Computed values

## orthorhombic Ra2MoO5 [Pna21]
DFT-HSE06 results
formation energy: -2.51 eV per atom